DFT results

crystal & symmetry & case & functional & remark & γ_surf [J m⁻²] \\
\hline
mercury aluminum sulfide (HgAl2S4) & I-4 & (101) surface & r2SCAN meta-GGA & may be polar & 0.52 \\
Zr4BN & Imma & (110) surface & DFT (PBEsol) & - & 1.81 \\
MnBe3 & P4/mmm & (212) surface & r2SCAN meta-GGA & - & 2.69 \\
K5H3F2 & C2/m & (010) surface, 7.7 Å film & SevenNet-0+D3(BJ) (machine-learned potential) & - & 0.47 \\
Sr2PbO4 & Pbam & (010) surface, ending in O over Sr & r2SCAN meta-GGA & - & 1.22 \\
Mo3(OH)I5 & C2/c & (100) surface & r2SCAN meta-GGA & may be polar & 0.42 \\
La6As5Se & C2/m & (10-1) surface, outermost layer La6As5Se, subsurface La6As5Se & r²SCAN+rVV10 & - & 0.78 \\
niobium iron germanide (NbFeGe) & Pnma & (013) surface & r2SCAN meta-GGA & - & 2.05 \\
CoCu3Al6 intermetallic & P3m1 & (10-10) surface, no spin & r2SCAN meta-GGA & - & 1.61 \\
molybdenum boride (MoB4) & R-3m & (10-11) surface & DFT-LDA & - & 2.78 \\
Sr2CuFeO3S & P4/nmm & (100) surface, outermost layer Sr2CuFeO3S, subsurface Sr2CuFeO3S & r2SCAN meta-GGA & - & 0.96 \\
hafnium titanium germanide (HfTiGe) & P-62m & (10-10) surface, 12.1 Å film & PET-OMat-S (machine-learned potential) & - & 2.03 \\
scandium gold germanide (ScAuGe) & P6_3mc & (20-23) surface & DFT-LDA & - & 1.55 \\
lithium actinium silver oxide (LiAc2AgO4) & P-1 & (102) surface & r2SCAN meta-GGA & - & 0.72 \\
Ba3Si6O12N2 & P-3 & (0001) surface, outermost layer half a plane of Ba, subsurface Ba and 3 O & r2SCAN meta-GGA & - & 0.90 \\
Na2InBi5 intermetallic & I4/mmm & (112) surface & r²SCAN+rVV10 & - & 0.42 \\
CuZn2Al & Pmm2 & (011) surface & r2SCAN meta-GGA & - & 0.80 \\
TaPt2 & I4/mmm & (110) surface, 7.2 Å film & HSE06 hybrid DFT & doubtful: it includes the strain energy of another functional's geometry & 2.01 \\
ruthenium osmium oxide (RuOs2O6) & Pbcn & (210) surface & r2SCAN meta-GGA & - & 1.66 \\
beryllium aluminum oxide (BeAl2O4) & Pnma & (121) surface & r2SCAN meta-GGA & - & 2.02 \\
yttrium rhodium antimonide (Y6RhSb2) & P-62m & (10-10) surface, outermost layer Y, subsurface Sb & r²SCAN+rVV10 & - & 1.06 \\
CsCl-type YAg & - & (111) surface & r2SCAN meta-GGA & - & 1.18 \\
Sc3Co4Pd2In2Sn & Immm & (132) surface & r²SCAN+rVV10 & - & 1.75 \\
MgB12H9 & C2 & (001) surface & r2SCAN meta-GGA & may be polar & 0.57 \\